First-principles data

Task: estimate the r²SCAN shifted to the HSE06 gap with spin–orbit coupling result for Ba3Bi4 (space group Fdd2).
Answer: refractive index at long wavelengths 4.21, electronic permittivity 17.8, refractive index at 589 nm 2.89, birefringence at long wavelengths 0.797, birefringence at 589 nm 0.207 and onset of direct absorption at 1 per μm 0.46 eV